First-principles data

Ca10(PO4)6Se (P-3, no. 147), at 300 K by r²SCAN → κ_lat (grain size 100 nm) 1.2 W/m-K, isochoric volumetric heat capacity 2.23 MJ/(m³ K)